{"formula": "KNaSc2Cl8", "sg": "P2/m", "xc": "r2SCAN+rVV10 shifted to the HSE06 gap", "direct absorption edge (α = 1 μm⁻¹) [eV]": 4.72, "calculated energy difference ΔE (absorption onset minus band gap) [eV]": 0.04, "direct absorption edge (α = 10 μm⁻¹) [eV]": 5.41, "α_dir(589 nm) [per μm]": 0.00, "η_max of an ideal 0.5 μm thick solar cell (direct transitions only) [%]": 0.0}
{"formula": "Ba2SrWO6", "sg": "I4/m, No. 87", "xc": "r2SCAN shifted to the HSE06 gap", "direct absorption edge (α = 1 μm⁻¹) [eV]": 4.73, "calculated energy difference ΔE (absorption onset minus band gap) [eV]": 0.34, "direct absorption edge (α = 10 μm⁻¹) [eV]": 4.97, "α_dir(589 nm) [per μm]": 0.00, "η_max of an ideal 0.5 μm thick solar cell (direct transitions only) [%]": 0.0}
{"formula": "C13H11ClF3NO2", "sg": "P-1, No. 2", "xc": "r2SCAN+rVV10 shifted to the HSE06 gap", "direct absorption edge (α = 1 μm⁻¹) [eV]": 4.22, "calculated energy difference ΔE (absorption onset minus band gap) [eV]": 0.02, "direct absorption edge (α = 10 μm⁻¹) [eV]": 4.22, "α_dir(589 nm) [per μm]": 0.00, "η_max of an ideal 0.5 μm thick solar cell (direct transitions only) [%]": 0.0}
{"formula": "rhodonite (manganese metasilicate)", "xc": "r2SCAN+U shifted to the HSE06 gap", "direct absorption edge (α = 1 μm⁻¹) [eV]": 5.31, "calculated energy difference ΔE (absorption onset minus band gap) [eV]": 1.04, "direct absorption edge (α = 10 μm⁻¹) [eV]": 6.58, "α_dir(589 nm) [per μm]": 0.00, "η_max of an ideal 0.5 μm thick solar cell (direct transitions only) [%]": 0.0}
{"formula": "HgCdCl4", "sg": "C2/m", "xc": "r2SCAN+rVV10 shifted to the HSE06 gap", "direct absorption edge (α = 1 μm⁻¹) [eV]": 4.13, "calculated energy difference ΔE (absorption onset minus band gap) [eV]": 0.50, "direct absorption edge (α = 10 μm⁻¹) [eV]": 4.71, "α_dir(589 nm) [per μm]": 0.00, "η_max of an ideal 0.5 μm thick solar cell (direct transitions only) [%]": 0.0}
{"formula": "NaRhF4", "sg": "P21/c, No. 14", "xc": "r2SCAN shifted to the HSE06 gap", "direct absorption edge (α = 1 μm⁻¹) [eV]": 3.49, "calculated energy difference ΔE (absorption onset minus band gap) [eV]": 0.11, "direct absorption edge (α = 10 μm⁻¹) [eV]": 3.75, "α_dir(589 nm) [per μm]": 0.00, "η_max of an ideal 0.5 μm thick solar cell (direct transitions only) [%]": 1.4}
{"formula": "C8H8Br2O", "sg": "P21", "xc": "r2SCAN+rVV10 shifted to the HSE06 gap", "direct absorption edge (α = 1 μm⁻¹) [eV]": 4.64, "calculated energy difference ΔE (absorption onset minus band gap) [eV]": 0.02, "direct absorption edge (α = 10 μm⁻¹) [eV]": 4.70, "α_dir(589 nm) [per μm]": 0.00, "η_max of an ideal 0.5 μm thick solar cell (direct transitions only) [%]": 0.0}
{"formula": "hydrogen iodide", "sg": "C2/c, No. 15", "xc": "r2SCAN+rVV10 shifted to the HSE06 gap", "direct absorption edge (α = 1 μm⁻¹) [eV]": 5.10, "calculated energy difference ΔE (absorption onset minus band gap) [eV]": 0.87, "direct absorption edge (α = 10 μm⁻¹) [eV]": 5.30, "α_dir(589 nm) [per μm]": 0.00, "η_max of an ideal 0.5 μm thick solar cell (direct transitions only) [%]": 0.0}